1. iridium(III) iodide (IrI₃) (#12): r2SCAN+rVV10 unit-cell volume (Z = 4) 524.3 Å³
2. ordered PbSe₀.₇₅S₀.₂₅ (#221): SevenNet-0 (machine-learned potential) unit-cell volume (8 atoms) 234.6 Å³
3. Cd₅Ge₂La₈Mg (#139): DFT-r2SCAN unit-cell volume 941.6 Å³, number of formula units Z 2, volume per atom 29.42 Å³
4. N₂NbV (#25): DFT-r2SCAN unit-cell volume 38.91 Å³, number of formula units Z 1, volume per atom 9.728 Å³
5. Pb4SnSTe4 (I4/mmm): DFT-HSE06 unit-cell volume 655.3 Å³, number of formula units Z 2
6. Sr2LaTi3H3O6 (P63/mmc): DFT-r2SCAN unit-cell volume (Z = 2) 368.7 Å³
7. NiPt₉Zr₂ (#123): DFT-r2SCAN unit-cell volume (12 atoms) 188.2 Å³
8. ordered Li₂Zn₀.₅Cd₀.₅GeS₄ (#38): DFT-PBEsol (remark: doubtful: it relaxed to a cell whose proportions differ from the given one's by over 8%) unit-cell volume 648.4 Å³, number of atoms in the cell 32
9. NiIn6 (P4/mmm): BEEF-vdW unit-cell volume (7 atoms) 177.9 Å³
10. ordered SrTe₀.₂₅Se₀.₇₅ (#221): PET-OMAD-S (machine-learned potential) unit-cell volume 251.4 Å³, number of atoms in the cell 8, volume per atom 31.43 Å³
11. N₄YZr₃ (#221): DFT-PBEsol unit-cell volume 98.40 Å³, number of formula units Z 1, volume per atom 12.30 Å³
12. ScHf2N3 (P-3m1): DFT-r2SCAN unit-cell volume 69.06 Å³, number of atoms in the cell 6
13. Co₅Mg₁₂Ni (#21): DFT-PBEsol unit-cell volume (Z = 2) 597.8 Å³, volume per atom 16.61 Å³
14. Hf₂Ru (#164): DFT-r2SCAN unit-cell volume (6 atoms) 109.6 Å³
15. BaAlBO4 (I-4): DFT-r2SCAN unit-cell volume 191.7 Å³, number of formula units Z 2, volume per atom 13.69 Å³
16. Sc3MgAl (Cmcm): DFT-r2SCAN unit-cell volume (20 atoms) 436.4 Å³, volume per atom 21.82 Å³
17. EuK₂Se₅Si (#14): r2SCAN+rVV10 unit-cell volume (36 atoms) 1002 Å³
18. NbO₄V (#65): DFT-PBEsol unit-cell volume (12 atoms) 129.2 Å³
19. minrecordite C₂CaO₆Zn: DFT-PBEsol unit-cell volume (hexagonal axes) 319.6 Å³, number of formula units Z 3, volume per atom 10.65 Å³
20. VW4SiB2 (I4/mcm): DFT-r2SCAN unit-cell volume 390.1 Å³, number of formula units Z 4
21. α-zirconium monosilicide (#62): PET-OMat-S (machine-learned potential) unit-cell volume (8 atoms) 141.8 Å³
22. PtScSi₂ (#62): DFT-r2SCAN unit-cell volume (16 atoms) 271.5 Å³
23. AuCl₃Cs₂K₂ (#123): DFT-r2SCAN unit-cell volume (Z = 1) 314.6 Å³
24. InNbO₈TaY (#3): MACE-MPA-0 (machine-learned potential) unit-cell volume (12 atoms) 154.6 Å³, volume per atom 12.89 Å³